Calculated properties

When RbKZn2Sb2 (P-3m1) is calculated with DFT-HSE06, the volume of the conventional unit cell is 198.1 Å³ and the number of formula units Z is 1.

When TiV2B (Cmcm) is calculated with DFT-r2SCAN, the volume of the conventional unit cell is 194.9 Å³ and the number of formula units Z is 4.

When InAg3O2 (#67) is calculated with MACE-MPA-0 (machine-learned potential), the volume of the conventional unit cell (24 atoms) is 465.1 Å³ and the volume per atom is 19.38 Å³.

We ran MACE-MPA-0 (machine-learned potential) on Ti2Sn3O10 (#65) and found that its volume of the conventional unit cell (60 atoms) is 707.6 Å³.

When YTiNi (#129) is calculated with DFT-PBEsol, the volume of the conventional unit cell (Z = 2) is 112.8 Å³.

We ran DFT-r2SCAN on PbB2O4 (#60) and found that its volume of the conventional unit cell is 350.3 Å³ and its number of formula units Z is 4.

When Cu2HgSnTe4 (#5) is calculated with DFT-HSE06, the volume of the conventional unit cell is 485.7 Å³, the number of formula units Z is 2 and the volume per atom is 30.36 Å³.

When BaSnV2O8 (#164) is calculated with CHGNet 0.3.0 (machine-learned potential), the volume of the conventional unit cell is 207.7 Å³ and the number of atoms in the cell is 12.